Calculated properties

Compound & Symmetry & Functional & Remark & Result \\
\hline
Br$_2$ISn & No. 12 & rev-vdW-DF2 & - & volume of the conventional unit cell (Z = 4) 678.9 Å³; volume per atom 42.43 Å³ \\
barium hexafluoropalladate & No. 225 & DFT (r2SCAN) & - & volume of the conventional unit cell 716.9 Å³; number of formula units Z 4 \\
AuTi$_2$V & No. 131 & DFT (r2SCAN) & - & volume of the conventional unit cell (8 atoms) 124.8 Å³ \\
CdTa2O6 & P42/mnm & DFT (PBEsol) & - & volume of the conventional unit cell (18 atoms) 223.6 Å³ \\
Cs$_{12}$Cu$_5$O$_{24}$V$_6$ & No. 2 & r2SCAN+U & - & volume of the conventional unit cell (Z = 1) 1048 Å³; volume per atom 22.30 Å³ \\
CsRbNi9In11 & R3m & r2SCAN+rVV10 & - & volume of the conventional unit cell (hexagonal axes) 1491 Å³; number of formula units Z 3 \\
Hf$_3$S$_4$Se$_2$ & No. 156 & DFT-LDA & - & volume of the conventional unit cell 193.2 Å³; number of formula units Z 1 \\
Ta$_2$W & No. 69 & PET-OMAD-S (machine-learned potential) & - & volume of the conventional unit cell 202.9 Å³; number of formula units Z 4; volume per atom 16.91 Å³ \\
AlBaHSi & No. 156 & DFT (PBEsol) & - & volume of the conventional unit cell (4 atoms) 81.18 Å³ \\
thorium dicarbide & No. 5 & r2SCAN+rVV10 & - & volume of the conventional unit cell (Z = 10) 463.8 Å³ \\
GeO$_8$Si$_3$ & No. 115 & SevenNet-0 (machine-learned potential) & - & volume of the conventional unit cell 218.2 Å³; number of formula units Z 1 \\
zincblende magnesium selenide & No. 216 & HSE06+D3 & - & volume of the conventional unit cell (Z = 4) 201.8 Å³ \\
Mo$_7$S$_{62}$Se$_4$W$_2$ & No. 5 & HSE06+D3 & - & volume of the conventional unit cell (Z = 2) 3604 Å³; volume per atom 24.03 Å³ \\
Al$_2$MoSi$_2$Tc & No. 99 & DFT (r2SCAN) & - & volume of the conventional unit cell 82.98 Å³; number of atoms in the cell 6 \\
Al$_3$AsSb$_2$ & No. 156 & r2SCAN+D3(BJ)-ATM & - & volume of the conventional unit cell (12 atoms) 322.6 Å³; volume per atom 26.89 Å³ \\
Al$_6$C$_5$NTi$_{12}$ & No. 162 & DFT (PBEsol) & - & volume of the conventional unit cell (24 atoms) 324.1 Å³ \\
Cd$_2$Hg$_3$MgTe$_6$ & No. 156 & r2SCAN+rVV10+SOC & - & volume of the conventional unit cell (Z = 1) 411.3 Å³; volume per atom 34.28 Å³ \\
CoCrS$_3$ & No. 11 & DFT (r2SCAN) & - & volume of the conventional unit cell 162.9 Å³; number of formula units Z 2 \\
Mg10TlCd & C2 & PET-MAD-S 1.6 (machine-learned potential) & - & volume of the conventional unit cell (24 atoms) 537.9 Å³; volume per atom 22.41 Å³ \\
F$_3$LiNa$_2$O$_3$W & No. 146 & PET-OMAD-S (machine-learned potential) & - & volume of the conventional unit cell (hexagonal axes, Z = 3) 376.9 Å³ \\
lithium oxide & No. 225 & PET-OMAD-S (machine-learned potential) & - & volume of the conventional unit cell (12 atoms) 96.02 Å³ \\
KBr3 & Pnma & r2SCAN+rVV10 & - & volume of the conventional unit cell 504.3 Å³; number of atoms in the cell 16; volume per atom 31.52 Å³ \\
BiO$_6$RuSc$_2$ & No. 146 & MACE-MPA-0 (machine-learned potential) & - & volume of the conventional unit cell (hexagonal axes, Z = 3) 385.6 Å³ \\
C$_{14}$F$_8$S$_2$ & No. 14 & DFT-LDA & doubtful: it relaxed to a cell whose proportions differ from the given one's by over 8% & volume of the conventional unit cell (Z = 2) 571.2 Å³; volume per atom 11.90 Å³ \\
AlLa$_2$O$_6$Sc & No. 123 & DFT (PBEsol) & - & volume of the conventional unit cell 119.4 Å³; number of formula units Z 1 \\
Li$_2$Ni$_3$Si & No. 194 & DFT (r2SCAN) & - & volume of the conventional unit cell 143.8 Å³; number of formula units Z 2 \\
FeF2 & P2/m & r2SCAN+U & - & volume of the conventional unit cell 221.6 Å³; number of formula units Z 6 \\
BaClPTi & No. 160 & PET-OMat-S (machine-learned potential) & - & volume of the conventional unit cell (hexagonal axes, Z = 3) 300.6 Å³; volume per atom 25.05 Å³ \\
sodium metasilicate & No. 36 & r2SCAN+rVV10 & - & volume of the conventional unit cell (Z = 4) 300.9 Å³ \\
AgLa$_2$Sc & No. 99 & SCAN & - & volume of the conventional unit cell 114.6 Å³; number of atoms in the cell 4; volume per atom 28.65 Å³ \\
Ga$_2$In$_4$P$_3$Sb$_3$ & No. 156 & DFT (PBE) & - & volume of the conventional unit cell (12 atoms) 353.3 Å³; volume per atom 29.44 Å³ \\
Si3P4 & P63/m & DFT (PBE) & - & volume of the conventional unit cell 306.5 Å³; number of atoms in the cell 14 \\